Computed values

Crystal; Space group; Case; Functional; Remark; Result
Ba3HfSn2O9; P-3m1; holes; r2SCAN+SOC; -; "absolute Seebeck coefficient S(T = 900 K) at doping level N = 1e+18 cm⁻³ 836 μV K⁻¹; absolute Seebeck coefficient S(T = 900 K) at doping level N = 1e+19 cm⁻³ 638 μV K⁻¹; absolute Seebeck coefficient S(T = 900 K) at doping level N = 1e+20 cm⁻³ 440 μV K⁻¹; absolute Seebeck coefficient S(T = 900 K) at doping level N = 1e+21 cm⁻³ 242 μV K⁻¹"
orthorhombic PbZrO3(001) on a tetragonal ThOSe(001) substrate; -; -; r2SCAN+rVV10; -; "W_sep 0.852 J/m^2; shortest nearest-neighbor distance across the interface 2.66 angstrom; interface dipole Δ -1.23 eV"
Au-Zn-Ga compound AuZn3Ga; P21, #4; -; r2SCAN; -; formation energy -0.1 eV atom⁻¹
Fm-3m Ag(111) on P31c Si3N4(10-10); -; -; r2SCAN+rVV10 with HSE06 band edges; this method failed a lab check: a barrier's change between two metals on one substrate; "n-type barrier height 4.54 eV; p-type barrier height 1.60 eV"
beryllium aluminum boride BeAlB; F-43m, #216; -; HSE06; -; formation energy -0.1 eV atom⁻¹
barium manganese palladium oxide Ba2MnPdO6; R-3m, #166; -; r2SCAN+U; -; "average Bader volume of Ba 21.8 Å³; average Bader volume of Mn 6.7 Å³; average Bader volume of Pd 10.7 Å³; average Bader volume of O 12.1 Å³"
BaCuPuSe3; Cmcm; -; r2SCAN+rVV10; -; average electron effective mass 5.70 m0
C10H9N3; P-1; -; r2SCAN+rVV10; -; "convex hull distance ΔE_hull 256 meV per atom; cohesive energy Ec 5.06 eV atom⁻¹; calculated density 1.34 g/cm^3"
La2Ir3CuGa4; P-4m2; -; r2SCAN; -; "Cu 3d electron count per atom (filled states) 9.7; occupied Cu 3d band center relative to the Fermi level -3.34 eV; Ga 4s electron count per atom (filled states) 1.2; occupied Ga 4s band center relative to the Fermi level -6.98 eV; Ga 4p electron count per atom (filled states) 2.1; occupied Ga 4p band center relative to the Fermi level -3.26 eV"
zirconium indium nitride Zr3InN; C2/m, #12; -; r2SCAN; -; "C44 84.7 GPa; C55 52.8 GPa; C66 77.5 GPa; C15 -1.5 GPa; C25 -18.1 GPa; C35 -0.4 GPa"
BaPd4F12; Im-3m; -; r2SCAN; -; paramagnetic Curie–Weiss temperature -270 K
SrCaBiSbO6; P222; -; r2SCAN; -; "average Bader volume of Sr 17.2 Å³; average Bader volume of Ca 12.7 Å³; average Bader volume of Bi 16.9 Å³; average Bader volume of Sb 9.0 Å³; average Bader volume of O 14.7 Å³"
Lu2 O2 Sb1; I4/mmm, #139; -; MACE-MPA-0 (machine-learned potential); without LO-TO splitting; highest Γ-point phonon frequency 517 1/cm
Pt-Ni compound Pt5Ni; -; slab model of the (010) surface, about 12 Å thick, with Cu for the outermost Pt; PBEsol; -; "average nearest-neighbor distance 2.558 angstrom; thickness between the outermost atoms 8.997 angstrom; distance from a substituent to the closest unsubstituted atom of the slab 2.491 angstrom"
ordered Cs0.25K0.5Li0.25H; Cmcm, #63; -; r2SCAN; -; "me*[100] 0.59 m0; effective electron mass in the c direction 0.69 m0; electron effective mass along b 0.70 m0"
As1 Ba1 O6 Te1; P312, #149; -; r2SCAN; -; "magnitude of CQ(O) 6.73 MHz; highest O NQR frequency 1.86 MHz"